PtMgAs [F-43m, #216] | r²SCAN | net magnetic moment: 0.00 μB per formula unit
NiCo$_{2}$ [Pnma, #62] | r²SCAN | magnetic moment per formula unit: 4.26 μB
TaLi$_{3}$Te$_{4}$ [P-43m, #215] | r²SCAN | magnetic moment: 0.00 μB per formula unit
CuPt$_{2}$Fe [R-3m, #166] | r²SCAN | total spin moment: 3.59 μB per formula unit
Ni$_{5}$Pt$_{3}$CoFe$_{3}$ [Pmmm, #47] | GGA-PBE (remark: another spin order may be lower) | total magnetic moment: 15.01 μB/formula unit
FeB [Pnma, #62] | WC | total magnetic moment per formula unit: 1.17 μB
PbTl$_{4}$Te$_{3}$ [I4/mcm, #140] | r²SCAN | total magnetic moment per formula unit: 0.00 μB
W$_{5}$N$_{6}$ [P6$_{3}$/mcm, #193] | r²SCAN | total spin moment: 0.00 μB/formula unit